First-principles data

We ran PBEsol on Ag₈CuBi₃ (P3m1) and found that its unit cell volume (Z = 1) is 242.0 Å³. We ran r²SCAN+rVV10 on C13H15BrF4N2 (Cc) and found that its unit cell volume is 1280 Å³ and its number of atoms in the cell is 140. We ran LDA on RbAgO2 (Cmcm) and found that its unit cell volume is 310.1 Å³, its number of atoms in the cell is 16 and its volume per atom is 19.38 Å³. We ran PBE on LaIrIn (P-62m) and found that its unit cell volume is 212.3 Å³ and its number of formula units Z is 3. When UO2 (Fm-3m) is calculated with PBE+D3, the unit cell volume (Z = 4) is 156.7 Å³ and the volume per atom is 13.06 Å³. We ran SevenNet-0 (machine-learned potential) on KAu₂AsO₄ (I-42m) and found that its unit cell volume is 261.3 Å³, its number of atoms in the cell is 16 and its volume per atom is 16.33 Å³. When ZnMnIn₂O₆ (R3) is calculated with r²SCAN+U, the unit cell volume (hexagonal axes, Z = 3) is 333.0 Å³. We ran PBEsol on Ba₂SrTi₃O₉ (Cmm2) and found that its unit cell volume is 372.6 Å³ and its number of formula units Z is 2. When Ga₂InSbAs₂ (P3m1) is calculated with r²SCAN, the unit cell volume is 160.5 Å³ and the number of formula units Z is 1. We ran PET-OMAD-S (machine-learned potential) on Pt₃Ag₅ (P4/mmm) and found that its unit cell volume (8 atoms) is 127.4 Å³ and its volume per atom is 15.93 Å³. When LaAgO₂ (R-3m) is calculated with r²SCAN, the unit cell volume (hexagonal axes, 12 atoms) is 233.3 Å³. We ran rev-vdW-DF2 on MgIn2S4 (P63mc) and found that its unit cell volume (14 atoms) is 332.6 Å³ and its volume per atom is 23.76 Å³. We ran r²SCAN on Al₈N₂P₄SbAs (Fmm2) and found that its unit cell volume is 1181 Å³ and its number of formula units Z is 4. When 1T-TiTe2 (P-3m1) is calculated with optB86b-vdW, the unit cell volume is 79.44 Å³ and the number of atoms in the cell is 3. When CuAsSe (Pbcn) is calculated with r²SCAN, the unit cell volume is 1541 Å³ and the number of atoms in the cell is 72. We ran r²SCANh on SrMg₇Zn₄O₁₂ (P3m1) and found that its unit cell volume (24 atoms) is 241.0 Å³. When NaMn2CrO6 (P63/m) is calculated with r²SCAN+rVV10, the unit cell volume is 238.2 Å³, the number of formula units Z is 2 and the volume per atom is 11.91 Å³. We ran LDA on ZrAuGa (P-6m2) and found that its unit cell volume (6 atoms) is 106.0 Å³. When Ga3BPAs2Sb (P1) is calculated with PBEsol, the unit cell volume (8 atoms) is 165.2 Å³ and the volume per atom is 20.64 Å³. We ran r²SCAN+rVV10 on Na₃Pm₂AcSe₆ (C2/m) and found that its unit cell volume is 663.8 Å³ and its number of formula units Z is 2. When NiO₂ (I4₁/amd) is calculated with rVV10, the unit cell volume (Z = 4) is 125.0 Å³. We ran MACE-MPA-0 (machine-learned potential) on MnSO₄ (Cmcm) and found that its unit cell volume is 310.1 Å³ and its number of atoms in the cell is 24. We ran r²SCAN on Sr₂SSe (R-3m) and found that its unit cell volume (hexagonal axes) is 350.9 Å³, its number of formula units Z is 3 and its volume per atom is 29.24 Å³. We ran SevenNet-l3i5 (machine-learned potential) on MnFeIn (Pnma) (remark: doubtful: it relaxed to a cell whose proportions differ from the given one's by over 8%) and found that its unit cell volume is 188.0 Å³ and its number of atoms in the cell is 12. When Pb4CdS5 (I4) is calculated with r²SCAN, the unit cell volume is 511.0 Å³, the number of formula units Z is 2 and the volume per atom is 25.55 Å³. We ran LDA on InAl₃P₃N (Pmm2) and found that its unit cell volume is 143.2 Å³ and its number of atoms in the cell is 8. When Gd2S3-type Y₂O₃ is calculated with PBEsol, the unit cell volume is 250.5 Å³, the number of formula units Z is 4 and the volume per atom is 12.52 Å³. When RuB (P-6m2) is calculated with LDA, the unit cell volume is 19.50 Å³, the number of atoms in the cell is 2 and the volume per atom is 9.750 Å³. When Sn₂Se₂S (Pm) is calculated with rVV10, the unit cell volume (Z = 2) is 261.3 Å³ and the volume per atom is 26.13 Å³. When α-quartz SiO₂ (P3₂21) is calculated with LDA, the unit cell volume is 109.2 Å³ and the number of atoms in the cell is 9. When spinel Si₃N₄ is calculated with MACE-MPA-0 (machine-learned potential), the unit cell volume (56 atoms) is 476.9 Å³. We ran PBE on SnSi₄C₅ (P3m1) and found that its unit cell volume is 116.4 Å³ and its number of formula units Z is 1.